Calculated properties

When Ga2 Se1 Te1 (P-6m2, hexagonal) (+2.4% strain applied along the [11-20] axis) is calculated with LDA, the lowest zone-centre optic mode frequency (negative when imaginary) is 22.59 1/cm.
When Pd2 Si3 (P63/mmc, hexagonal) is calculated with PET-OMat-S (machine-learned potential), the lowest zone-centre optic mode frequency (negative when imaginary) is 47.25 1/cm.
When La1 Mn2 O6 (P-31m, trigonal) is calculated with SevenNet-0 (machine-learned potential), the lowest zone-centre optic mode frequency (negative when imaginary) is 111.8 1/cm.
We ran GAM on Ag3 K1 Se4 Ti1 (P-43m, cubic) and found that its lowest zone-centre optic mode frequency (negative when imaginary) is 31.63 1/cm, its average high-frequency dielectric constant is 4.996, its polarization-averaged long-wavelength refractive index is 2.235 and its birefringence (ne − no) is 0.000.
We ran HSE06 on Ag3 As11 (Cm, monoclinic) (biaxially strained by -2% in the (001) plane) and found that its lowest zone-centre optic mode frequency (negative when imaginary) is 39.11 1/cm.
We ran PBEsol on Co4 Ir1 Ni3 (P3m1, trigonal) and found that its lowest zone-centre optic mode frequency (negative when imaginary) is 51.48 1/cm.
We ran PBEsol on RuGa2 (Fddd) (at 4.5 GPa) and found that its lowest zone-centre optic mode frequency (negative when imaginary) is 83.25 1/cm.
When N3 Ta1 Ti2 (Amm2, orthorhombic) is calculated with PET-OMAD-S (machine-learned potential), the lowest zone-centre optic mode frequency (negative when imaginary) is 149.8 1/cm.
When 2H-niobium(IV) sulfide is calculated with r2SCAN+D3(BJ), the lowest zone-centre optic mode frequency (negative when imaginary) is 34.03 1/cm.
We ran PBEsol on B3 Re1 U1 (P63/mmc, hexagonal) (+0.8% strain applied along the [11-20] axis) and found that its lowest zone-centre optic mode frequency (negative when imaginary) is 122.9 1/cm.
We ran SevenNet-0 (machine-learned potential) on Co1 Ga4 Sc5 (P4/mmm, tetragonal) and found that its lowest zone-centre optic mode frequency (negative when imaginary) is 41.84 1/cm.
When Co1 La2 Ni1 Se6 (R-3, rhombohedral) is calculated with r2SCAN, the lowest zone-centre optic mode frequency (negative when imaginary) is 43.67 1/cm.
We ran PBEsol on Al1 Cu1 Ni1 Zr1 (F-43m, cubic) (biaxially strained by -0.75% in the (001) plane) and found that its lowest zone-centre optic mode frequency (negative when imaginary) is 122.7 1/cm.
We ran r2SCAN on Mo2Co3Ni (P-6m2) and found that its lowest zone-centre optic mode frequency (negative when imaginary) is 67.28 1/cm.
We ran SevenNet-l3i5 (machine-learned potential) on CrFeB2 (Amm2) and found that its lowest zone-centre optic mode frequency (negative when imaginary) is 199.6 1/cm.
We ran SevenNet-0 (machine-learned potential) on Al2 Cu3 Nb1 Ni2 (P3m1, trigonal) and found that its lowest zone-centre optic mode frequency (negative when imaginary) is 70.99 1/cm.
We ran PBEsol on ZrTiZn (P4/mmm) and found that its lowest zone-centre optic mode frequency (negative when imaginary) is 101.5 1/cm.
When Mo3 S2 Se1 Te3 (Cm, monoclinic) is calculated with rVV10, the lowest zone-centre optic mode frequency (negative when imaginary) is 77.06 1/cm.
When In1 Ti3 (I4/mmm, tetragonal) (-1% strain applied along the [001] axis) is calculated with PBEsol, the lowest zone-centre optic mode frequency (negative when imaginary) is 139.4 1/cm.
When D022-Mn3Ga (-2% strain applied along the [001] axis) is calculated with r2SCAN, the lowest zone-centre optic mode frequency (negative when imaginary) is 185.8 1/cm.
We ran SevenNet-l3i5 (machine-learned potential) on MnFeCd (Pnma) and found that its lowest zone-centre optic mode frequency (negative when imaginary) is 56.96 1/cm.
When Cd5 S4 Se2 Sn1 (P-3m1, trigonal) is calculated with PET-OMAD-S (machine-learned potential), the lowest zone-centre optic mode frequency (negative when imaginary) is 37.50 1/cm.
We ran PBEsol on Au8 F6 S1 (R-3, rhombohedral) and found that its lowest zone-centre optic mode frequency (negative when imaginary) is 13.89 1/cm.
We ran PET-OMat-S (machine-learned potential) on Cu1 Ni1 Ta1 W1 (Pmmm, orthorhombic) and found that its lowest zone-centre optic mode frequency (negative when imaginary) is 78.75 1/cm.